La4CoAu2 in C2/m | r2SCAN | elastic modulus c44: 12.3 GPa | elastic modulus c55: 19.0 GPa | elastic modulus c66: 14.6 GPa | elastic modulus c15: -1.9 GPa | elastic modulus c25: -2.1 GPa | elastic modulus c35: 5.1 GPa
orthorhombic Ca3Pd7P2 in Cmmm, orthorhombic | r2SCAN | elastic modulus c44: 30.9 GPa | elastic modulus c55: 44.4 GPa | elastic modulus c66: 42.5 GPa
La3Ag4Si4 in Immm | r2SCAN | elastic modulus c44: 58.8 GPa | elastic modulus c55: 41.2 GPa | elastic modulus c66: 47.6 GPa
Bi2Pd3O8 in C2/m | r2SCAN | elastic modulus c46: 10.8 GPa
C9H8O in P21/c | r2SCAN+rVV10 | elastic modulus c11: 18.7 GPa | elastic modulus c12: 7.5 GPa | elastic modulus c13: 14.3 GPa | elastic modulus c22: 15.4 GPa | elastic modulus c23: 5.0 GPa | elastic modulus c33: 42.2 GPa
orthorhombic Sc6FeZn5 in Immm, orthorhombic | r2SCAN | elastic modulus c44: 67.4 GPa | elastic modulus c55: 28.9 GPa | elastic modulus c66: 68.2 GPa
orthorhombic Mn3GeC in Cmcm, orthorhombic | r2SCAN | elastic modulus c44: 84.2 GPa | elastic modulus c55: 95.0 GPa | elastic modulus c66: 107 GPa
monoclinic Cu2InSe2S in Cc, monoclinic | r2SCAN | elastic modulus c11: 108 GPa | elastic modulus c12: 54.3 GPa | elastic modulus c13: 49.8 GPa | elastic modulus c22: 107 GPa | elastic modulus c23: 49.0 GPa | elastic modulus c33: 109 GPa
Hf2In in I4/mmm | r2SCAN | elastic modulus c11: 198 GPa | elastic modulus c12: 17.7 GPa | elastic modulus c13: 69.6 GPa | elastic modulus c33: 171 GPa | elastic modulus c44: 67.4 GPa | elastic modulus c66: -0.4 GPa
orthorhombic Ag4AuF5 in Immm, orthorhombic | r2SCAN | elastic modulus c44: 4.1 GPa | elastic modulus c55: 3.4 GPa | elastic modulus c66: 21.6 GPa
LiH in Fm-3m | r2SCAN | elastic modulus c11: 83.6 GPa | elastic modulus c12: 12.6 GPa | elastic modulus c44: 51.7 GPa; vs lab value: C11 66.33 GPa (single crystal, 298 K, natural Li isotopes, adiabatic), C12 15 GPa (single crystal, 298 K, natural Li isotopes, adiabatic), C44 45.01 GPa (single crystal, 298 K, natural Li isotopes, adiabatic)
orthorhombic V6Mo5Si in Immm, orthorhombic | r2SCAN | elastic modulus c44: 79.5 GPa | elastic modulus c55: 103 GPa | elastic modulus c66: 69.7 GPa